DFT results

Calculations on Ge4SSeTe2 in C2/m with DFT (LDA) yield a volume of the conventional unit cell of 358.9 Å³ and a number of formula units Z of 2.
Calculations on Br3F in Cmc2_1 with HSE06+D3 yield a volume of the conventional unit cell (16 atoms) of 502.1 Å³.
Calculations on Ti3Rh in Pm-3n with DFT (PBEsol) yield a volume of the conventional unit cell (Z = 2) of 121.5 Å³.
With DFT (r2SCAN), we obtain for MgZn3O4 in Cm a volume of the conventional unit cell of 188.9 Å³, a number of formula units Z of 2 and a volume per atom of 11.81 Å³.
With DFT (r2SCAN), we obtain for SrCaHf2N4 in P4mm a volume of the conventional unit cell of 129.5 Å³ and a number of formula units Z of 1.
Calculations on cadmium diarsenide in I4_122 with DFT (r2SCAN) yield a volume of the conventional unit cell (12 atoms) of 305.5 Å³.
With vdW-DF2, we obtain for AgZnInS3 in P1 a volume of the conventional unit cell of 152.2 Å³ and a number of formula units Z of 1.
Calculations on ZrMn2CP in Cmcm with DFT (r2SCAN) yield a volume of the conventional unit cell of 252.6 Å³ and a number of atoms in the cell of 20.
Calculations on CaMg6La in P-6m2 with DFT (r2SCAN) yield a volume of the conventional unit cell (8 atoms) of 219.0 Å³ and a volume per atom of 27.37 Å³.
Calculations on CaZn in Pm-3m with SevenNet-0 (machine-learned potential) yield a volume of the conventional unit cell of 49.92 Å³, a number of formula units Z of 1 and a volume per atom of 24.96 Å³.
With r2SCAN+U, we obtain for Li6MnO4 in P4_2/nmc a volume of the conventional unit cell of 202.0 Å³, a number of atoms in the cell of 22 and a volume per atom of 9.180 Å³.
With DFT (r2SCAN), we obtain for Ca9Ge2S8 in Cm a volume of the conventional unit cell (76 atoms) of 1795 Å³.
With DFT (PBEsol), we obtain for BaCaN4 in C2 a volume of the conventional unit cell (12 atoms) of 180.4 Å³.
Calculations on InGa2As3 in I-4m2 with CHGNet 0.3.0 (machine-learned potential) yield a volume of the conventional unit cell (Z = 2) of 309.1 Å³.
With DFT (r2SCAN), we obtain for Sc2V3O8 in C2/m a volume of the conventional unit cell (26 atoms) of 297.7 Å³ and a volume per atom of 11.45 Å³.
Calculations on LiAu2Cd in I-4m2 with DFT (r2SCAN) yield a volume of the conventional unit cell (Z = 2) of 136.8 Å³ and a volume per atom of 17.10 Å³.